Calculated properties

LiCrP$_{2}$O$_{7}$ (P2$_{1}$) | r2SCAN+U | mean onsite force constant of the lithium atoms: 58 N/m | mean onsite force constant of the chromium atoms: 376 N/m | mean onsite force constant of the phosphorus atoms: 1025 N/m | mean onsite force constant of the oxygen atoms: 380 N/m
Na$_{2}$MnTiS$_{4}$ (P2/m) | r²SCAN | mean onsite force constant of the sodium atoms: 40 N/m | mean onsite force constant of the manganese atoms: 85 N/m | mean onsite force constant of the titanium atoms: 103 N/m | mean onsite force constant of the sulfur atoms: 100 N/m
La$_{5}$Pt$_{2}$O$_{12}$ (C2/m) | r²SCAN | mean onsite force constant of the lanthanum atoms: 180 N/m | mean onsite force constant of the platinum atoms: 678 N/m | mean onsite force constant of the oxygen atoms: 160 N/m
Tb$_{2}$Pd$_{2}$Pb (P4/mbm) | r²SCAN | mean onsite force constant of the terbium atoms: 84 N/m | mean onsite force constant of the palladium atoms: 71 N/m | mean onsite force constant of the lead atoms: 64 N/m
B2 MnNi | r²SCAN | mean onsite force constant of the manganese atoms: 160 N/m | mean onsite force constant of the nickel atoms: 144 N/m
Co2FeAl (P4/mmm) | r²SCAN | mean onsite force constant of the cobalt atoms: 189 N/m | mean onsite force constant of the iron atoms: 207 N/m | mean onsite force constant of the aluminum atoms: 168 N/m
β-MgCl$_{2}$ | r2SCAN+rVV10 | mean onsite force constant of the magnesium atoms: 99 N/m | mean onsite force constant of the chlorine atoms: 81 N/m
tetragonal scheelite BiVO$_{4}$ | r²SCAN | mean onsite force constant of the bismuth atoms: 120 N/m | mean onsite force constant of the vanadium atoms: 697 N/m | mean onsite force constant of the oxygen atoms: 199 N/m
PTeSe$_{3}$ (P2$_{1}$/c) | r2SCAN+rVV10 | mean onsite force constant of the phosphorus atoms: 276 N/m | mean onsite force constant of the tellurium atoms: 88 N/m | mean onsite force constant of the selenium atoms: 113 N/m
Au$_{2}$O(SeO$_{3}$)$_{2}$ (Pba2) | r2SCAN+rVV10 | mean onsite force constant of the gold atoms: 459 N/m | mean onsite force constant of the selenium atoms: 478 N/m | mean onsite force constant of the oxygen atoms: 246 N/m
CuAlZrS$_{4}$ (Imma) | r²SCAN | mean onsite force constant of the copper atoms: 63 N/m | mean onsite force constant of the aluminum atoms: 109 N/m | mean onsite force constant of the zirconium atoms: 161 N/m | mean onsite force constant of the sulfur atoms: 141 N/m
β1-NiZn (P4/mmm) | r²SCAN | mean onsite force constant of the nickel atoms: 129 N/m | mean onsite force constant of the zinc atoms: 139 N/m
Th$_{2}$O(PO$_{4}$)$_{2}$ (Cmce) | r²SCAN | mean onsite force constant of the thorium atoms: 329 N/m | mean onsite force constant of the phosphorus atoms: 1004 N/m | mean onsite force constant of the oxygen atoms: 303 N/m
Rb$_{2}$MnF$_{6}$ (Fm$\bar{3}$m) | r2SCAN+U | mean onsite force constant of the rubidium atoms: 35 N/m | mean onsite force constant of the manganese atoms: 679 N/m | mean onsite force constant of the fluorine atoms: 139 N/m
As2 Cu1 Y1 Zn1 (P3m1, trigonal) | r²SCAN | mean onsite force constant of the yttrium atoms: 109 N/m | mean onsite force constant of the copper atoms: 51 N/m | mean onsite force constant of the zinc atoms: 79 N/m | mean onsite force constant of the arsenic atoms: 143 N/m
Gd2S3-type Y$_{2}$O$_{3}$ (Pnma) | r²SCAN | mean onsite force constant of the yttrium atoms: 239 N/m | mean onsite force constant of the oxygen atoms: 157 N/m
YZnSbO (P4/nmm) | r²SCAN | mean onsite force constant of the yttrium atoms: 157 N/m | mean onsite force constant of the zinc atoms: 71 N/m | mean onsite force constant of the antimony atoms: 106 N/m | mean onsite force constant of the oxygen atoms: 149 N/m
BaSrMgS$_{3}$ (Pnma) | r2SCAN+rVV10 | mean onsite force constant of the barium atoms: 80 N/m | mean onsite force constant of the strontium atoms: 69 N/m | mean onsite force constant of the magnesium atoms: 126 N/m | mean onsite force constant of the sulfur atoms: 93 N/m
AgCu$_{2}$SiF$_{8}$ (P$\bar{1}$) | r²SCAN | mean onsite force constant of the silver atoms: 47 N/m | mean onsite force constant of the copper atoms: 131 N/m | mean onsite force constant of the silicon atoms: 582 N/m | mean onsite force constant of the fluorine atoms: 154 N/m
LaBiO$_{2}$Se (P2$_{1}$/m) | r²SCAN | mean onsite force constant of the lanthanum atoms: 175 N/m | mean onsite force constant of the bismuth atoms: 148 N/m | mean onsite force constant of the oxygen atoms: 126 N/m | mean onsite force constant of the selenium atoms: 61 N/m
Cs$_{2}$HfS$_{3}$ (Cmcm) | r2SCAN+rVV10 | mean onsite force constant of the cesium atoms: 29 N/m | mean onsite force constant of the hafnium atoms: 274 N/m | mean onsite force constant of the sulfur atoms: 114 N/m
Mn<sub>3</sub>NiMgO<sub>8</sub> (R-3m) | r2SCAN+U | mean onsite force constant of the magnesium atoms: 184 N/m | mean onsite force constant of the nickel atoms: 187 N/m | mean onsite force constant of the manganese atoms: 474 N/m | mean onsite force constant of the oxygen atoms: 239 N/m
Sr(NO$_{3}$)$_{2}$ (Pa$\bar{3}$) | r²SCAN | mean onsite force constant of the strontium atoms: 87 N/m | mean onsite force constant of the nitrogen atoms: 966 N/m | mean onsite force constant of the oxygen atoms: 387 N/m
Ba$_{2}$InO$_{3}$Br (P4/nmm) | r²SCAN | mean onsite force constant of the barium atoms: 98 N/m | mean onsite force constant of the indium atoms: 265 N/m | mean onsite force constant of the oxygen atoms: 120 N/m | mean onsite force constant of the bromine atoms: 51 N/m
WN$_{2}$ (Fd$\bar{3}$m) | r²SCAN | mean onsite force constant of the tungsten atoms: 785 N/m | mean onsite force constant of the nitrogen atoms: 310 N/m
GdYV2O8 (I-4m2) | r²SCAN | mean onsite force constant of the gadolinium atoms: 215 N/m | mean onsite force constant of the yttrium atoms: 197 N/m | mean onsite force constant of the vanadium atoms: 816 N/m | mean onsite force constant of the oxygen atoms: 242 N/m
ordered Rb$_{0.5}$Li$_{0.5}$F (C2/c) | r²SCAN | mean onsite force constant of the rubidium atoms: 41 N/m | mean onsite force constant of the lithium atoms: 103 N/m | mean onsite force constant of the fluorine atoms: 71 N/m
rock salt YAs | r²SCAN | mean onsite force constant of the yttrium atoms: 117 N/m | mean onsite force constant of the arsenic atoms: 120 N/m
Mo$_{2}$Ga$_{2}$C (P6$_{3}$/mmc) | r²SCAN | mean onsite force constant of the molybdenum atoms: 282 N/m | mean onsite force constant of the gallium atoms: 103 N/m | mean onsite force constant of the carbon atoms: 246 N/m
KNaNdTaO5 (P4/nmm) | r²SCAN | mean onsite force constant of the potassium atoms: 30 N/m | mean onsite force constant of the sodium atoms: 77 N/m | mean onsite force constant of the neodymium atoms: 195 N/m | mean onsite force constant of the tantalum atoms: 692 N/m | mean onsite force constant of the oxygen atoms: 204 N/m
Li$_{2}$WO$_{3}$(TeO$_{3}$) (P2$_{1}$/c) | r²SCAN | mean onsite force constant of the lithium atoms: 54 N/m | mean onsite force constant of the tungsten atoms: 859 N/m | mean onsite force constant of the tellurium atoms: 445 N/m | mean onsite force constant of the oxygen atoms: 250 N/m
RhSnS (P21/c) | r²SCAN | mean onsite force constant of the rhodium atoms: 225 N/m | mean onsite force constant of the tin atoms: 150 N/m | mean onsite force constant of the sulfur atoms: 171 N/m